First-principles data

Q: What does r²SCAN+rVV10 shifted to the HSE06 gap give for C₁₈H₁₆Cl₄N₂O₂ in P1̄, No. 2?
A: The refractive index at long wavelengths is 1.92, the electronic permittivity is 3.67, the refractive index at 589 nm is 2.08, the birefringence at long wavelengths is 0.654, the birefringence at 589 nm is 0.939 and the onset of direct absorption at 1 per μm is 2.58 eV.

Task: estimate the r²SCAN shifted to the HSE06 gap result for Ag₂Cr₂O₇ in C2/m, No. 12.
Answer: refractive index at long wavelengths 2.59, electronic permittivity 6.70, refractive index at 589 nm 3.52, birefringence at long wavelengths 0.360, birefringence at 589 nm 1.019 and onset of direct absorption at 1 per μm 2.14 eV

Task: estimate the r²SCAN shifted to the HSE06 gap result for double perovskite Ca₃ReO₆.
Answer: refractive index at long wavelengths 2.47, electronic permittivity 6.08, birefringence at long wavelengths 0.456, birefringence at 589 nm 0.521 and onset of direct absorption at 1 per μm 1.33 eV

Task: estimate the r²SCAN+rVV10 shifted to the HSE06 gap result for C17H18N2O in P-1.
Answer: refractive index at long wavelengths 1.82, electronic permittivity 3.30, refractive index at 589 nm 1.89, birefringence at long wavelengths 0.234, birefringence at 589 nm 0.288 and Abbe number 15